Computed values

Q: What does DFT (r2SCAN) give for chromium carbide (Cr23C6) (#225)?
A: The ρ_calc is 6.85 g cm⁻³.
Measurements on Cr23C6 (Fm-3m) find a density of 6.97 g/cm³ (cubic).

Q: What does DFT (r2SCAN) give for intermetallic Pt2InBi (#187)?
A: The ρ_calc is 13.75 g cm⁻³, the energy above the convex hull of competing phases is 10 meV atom⁻¹, the atomisation energy per atom is 4.47 eV per atom and the DOS(EF) is 0.40 per eV per atom.

Q: What does DFT (PBEsol) give for intermetallic CrMo3Fe2 (#38)?
A: The ρ_calc is 9.460 g cm⁻³, the mean nearest-neighbour (NN) spacing is 2.524 Å, the lattice constant a is 3.062 Å, the cell parameter along the b axis is 4.143 Å, the unit-cell parameter c is 12.50 Å and the mean interatomic distance between chromium and its 8 nearest neighbouring atoms is 2.574 Å.

Task: estimate the DFT (r2SCAN) result for ordered Hf0.75Zr0.25Ni (#25).
Answer: ρ_calc 11.09 g cm⁻³, energy above the convex hull of competing phases 1 meV atom⁻¹, atomisation energy per atom 5.91 eV per atom and DOS(EF) 0.53 per eV per atom

Q: What does DFT (PBEsol) give for Ba2KO6Br (#225)?
A: The ρ_calc is 5.493 g cm⁻³, the mean nearest-neighbour (NN) spacing is 2.095 Å, the lattice constant a is 8.397 Å and the ⟨dNN⟩ (K site, 6-fold coordination) is 2.402 Å.

Task: estimate the DFT (r2SCAN) result for calcium europium indium nitride (Ca2Eu2In2N) (#141).
Answer: ρ_calc 5.78 g cm⁻³, energy above the convex hull of competing phases 3 meV atom⁻¹, atomisation energy per atom 3.37 eV per atom and DOS(EF) 0.89 per eV per atom

Q: What does DFT (r2SCAN) give for intermetallic CoPd2Zn3 (#123)?
A: The ρ_calc is 9.77 g cm⁻³, the atomisation energy per atom is 3.26 eV per atom and the DOS(EF) is 0.345 per eV per atom.

Q: What does r2SCAN+rVV10 give for BaMgCl4 (I41/a)?
A: The ρ_calc is 2.97 g cm⁻³ and the atomisation energy per atom is 4.14 eV per atom.